formula	space group	system	functional	remark	result
chalcopyrite MgSnP₂	-	O_P defect	r2SCAN with HSE06 band edges	-	zero phonon line (hole capture at charge -1) 1.22 eV; relaxation energy (hole capture at charge -1) 0.38 eV; mean phonon energy (hole capture at charge -1) 28 meV; lower bound on the Huang Rhys factor (hole capture at charge -1) 13.5; classical barrier to nonradiative capture (hole capture at charge -1) 0.47 eV; emission peak if radiative (hole capture at charge -1) 0.84 eV
Ti2Rh3Sn	P-3m1	-	DFT-r2SCAN	-	absorption of a small sphere in water (400 to 700 nm) 8.7 μm²/μm³; absorption of a small sphere in water (700 to 1350 nm) 5.7 μm²/μm³
Au₂SbF₈	C2/m	-	DFT (LDA)	doubtful: it includes the strain energy of another functional's geometry	energy of formation -1.50 eV per atom
Ba₂SnOF₆	Cc	T = 300 K	DFT-r2SCAN	-	cubic forces at classical thermal displacements percent of harmonic 20; four phonon percent of heat carrying phonons scattering 15; tunnelling percent of conductivity 33
NaPu₄O₁₂	P1̄	-	r2SCAN+U	-	other spins edge below the valence band top 0.84 eV; other spins edge above the conduction band bottom 0.07 eV
X1-La₂SiO₅	-	Hᵢ defect, growth conditions most conducive to defect formation	r2SCAN with HSE06 band edges	further charges may be stable	formation energy with Fermi level at valence band top (charge +1) -1.95 eV; formation energy with Fermi level at valence band top (charge -1) 5.82 eV
amorphous Si77Al23 oxynitride with 28% N	-	-	r2SCAN with HSE06's shift	a learned potential made the glass	theoretical Tauc gap 5.301 eV; refractive index at 633 nm 1.690
LaYCrN₄	P2₁/m	-	DFT-r2SCAN	-	energy above hull 44 meV/atom; cohesive energy 5.70 eV/atom; density 5.52 g/cm³
MgTa₂O₆	C2/m	-	DFT-HSE06	doubtful	hole mass (harmonic mean over directions) 2.391 m_e
Ca₂HfZrAs₄	P2/m	-	DFT-r2SCAN	-	colour CIELAB (L*) 71; colour CIELAB (a*) 2; colour CIELAB (b*) 18; colour CIELAB (C*) 18
CuScW₂O₈	P1̄	-	DFT-r2SCAN	-	elastic constant (C44) 52.5 GPa; elastic constant (C55) 81.3 GPa; elastic constant (C66) 58.2 GPa; elastic constant (C14) 11.2 GPa; elastic constant (C15) -9.4 GPa; elastic constant (C16) -27.0 GPa
hafnon (HfSiO₄)	-	nearest-neighbor Si_Hf–V_Hf pair	PBE0	the host may rearrange around Si_Hf–v_Hf(+2); the host may rearrange around v_Hf(+2)	binding energy (positive if they attract) (Si_Hf(0) + v_Hf(+2) → Si_Hf–v_Hf(+2)) 1.90 eV
Cu₅Au₅Zn₂	C2/m	-	DFT-r2SCAN	-	colour CIELAB (L*) 87; colour CIELAB (a*) 3; colour CIELAB (b*) 17; colour CIELAB (C*) 17
monoclinic HfO₂	P2₁/c	nearest-neighbor Lu_Hf–N_O pair	PBE0	the host may rearrange around Lu_Hf–N_O(+1)	transition level above valence band (+1/-2) 2.44 eV
Hf₂NbFe	Amm2	-	DFT-r2SCAN	-	density 11.36 g/cm³; energy above competing phases 71 meV/atom; cohesive energy 5.98 eV/atom; states at Fermi level 0.82 per eV per atom
CaSn2Te4	Cmcm	-	r2SCAN+rVV10	-	elastic constant (C44) 13.3 GPa; elastic constant (C55) 18.8 GPa; elastic constant (C66) 31.6 GPa
HgInUBr₆	P3̄1c	-	r2SCAN+U	-	theoretical band gap 0.77 eV
C₁₈H₃₀Ag₆N₄O₁₈S₂	P1̄	-	r2SCAN+rVV10	-	energy of formation -0.55 eV per atom
NaPuCl₆	P3̄1m	-	DFT-HSE06	-	theoretical least direct gap 2.20 eV
MnTe	Cmc2₁	under uniaxial strain of +2.4% in the [100] direction, other dimensions fixed	DFT-HSE06	-	net moment 0.00 μB per atom
PtSbS	P213	-	DFT-r2SCAN	-	plasma energy 2.6 eV; root mean square Fermi speed 0.31 ×10⁶ m/s; coupling weighted logarithmic mean phonon energy 16 meV; coupling weighted root mean square phonon energy 21 meV; lambda times mean square phonon energy 260 meV²; phonon energy below which half of lambda lies 20 meV
Hf₃RuAl₃Si₂	P6̄2m	-	DFT-r2SCAN	-	interband ε2 (0.5 eV) 51; interband ε2 (0.75 eV) 35; interband ε2 (1 eV) 34; interband ε2 (1.25 eV) 26; interband ε2 (1.5 eV) 19; interband ε2 (2 eV) 26
C₁₁H₁₁ClN₂O₂S	P1̄	-	r2SCAN+rVV10	-	gap slope with pressure -134 meV/GPa; theoretical gap slope with log volume 1.51 eV; theoretical least direct gap slope with log volume 1.35 eV; hydrostatic bulk modulus 11.2 GPa
Ag2SiSeTe2	Cmc21	-	DFT-r2SCAN	-	volume 28.4 Å³ per atom